First-principles data

| compound | space group | system | theory | remark | result |
|---|---|---|---|---|---|
| PdLi$_{2}$O$_{2}$ | Immm | v$_\text{Li}$ | HSE06 | further charges may be stable | acceptor ionization energy (0/−) 0.60 eV; transition level ε(0/−) measured down from the CBM 2.60 eV |
| Ti$_{3}$Y$_{4}$GeO$_{14}$ | R$\bar{3}$m | vanadium at the titanium position | HSE06 | - | transition level ε(+/0) measured from the VBM 1.75 eV; donor ionization energy (+/0) 2.74 eV; acceptor ionization energy (0/−) 2.78 eV; transition level ε(0/−) measured down from the CBM 1.71 eV |
| Bi$_{4}$Cu$_{3}$La$_{3}$ | I$\bar{4}$3d | v$_\text{Bi}$ | r2SCAN+rVV10 with HSE06 band edges | - | acceptor ionization energy (0/−) 0.17 eV; transition level ε(0/−) measured down from the CBM 0.36 eV |
| zinc-blende SiC | - | Li$_\text{Si}$ | HSE06 | - | transition level ε(+/0) measured from the VBM 0.37 eV; donor ionization energy (+/0) 1.86 eV; acceptor ionization energy (0/−) 1.26 eV; transition level ε(0/−) measured down from the CBM 0.96 eV; transition level ε(−/2−) measured from the VBM 1.74 eV; transition level ε(−/2−) measured down from the CBM 0.49 eV |